First-principles data

We ran UppASD on linear response in r2SCAN on MnRuAs (space group P-62m, hexagonal) (couplings: response, transition: Curie, tesla: 5) and found that its peak entropy change in 5 T is 2.8 J/(kg K) and its peak entropy change in 5 T per volume is 24 mJ/(cm³ K).